Computed values

Task: estimate the optB86b-vdW result for Fe2Ni2Tl [R-3m].
Answer: DOS near E_F (about ±0.2 eV) 1.076 states/eV per atom, spin polarization P close to the Fermi level -60.50 % and maximum spin magnetic moment on a single atom 2.654 μB

Task: estimate the r2SCAN + SOC result for CaBiCuS₃ [P2₁/m, monoclinic].
Answer: spin splitting of the valence band 0.00 meV, valence-band linear Rashba/Dresselhaus spin-splitting coefficient 0.00 eV Å, conduction-band spin splitting 0.00 meV and conduction band spin splitting parameter α_c 0.00 eV Å